First-principles data

Within optB88-vdW, matlockite-type BaFCl (1.5 GPa) is found to have a calculated bandgap energy of 5.34 eV.
Within HSE06@PBE, Ge2SbAlSe5 (P3m1, trigonal) (+0.8% biaxial strain parallel to (0001)) is found to have a calculated bandgap energy of 0.71 eV.